| compound | space group | theory | theoretical smallest direct gap [eV] | theoretical Eg^SOC [eV] |
|---|---|---|---|---|
| triclinic InAsO₄·H₂O | P1̄ | HSE06 | 4.45 | 4.36 |